Calculated properties

PET-MAD-S 1.6 (machine-learned potential) run on Cd3Hg3Se2Te4 (Cm, monoclinic), +1.2% [010] uniaxial strain finished: minimum optical phonon frequency ω_min at the Γ point (imaginary modes negative) = 21.52 1/cm
MACE-MPA-0 (machine-learned potential) run on Zr3Sc3Ru2Rh4 (I4/mmm, tetragonal) finished: minimum optical phonon frequency ω_min at the Γ point (imaginary modes negative) = 81.36 1/cm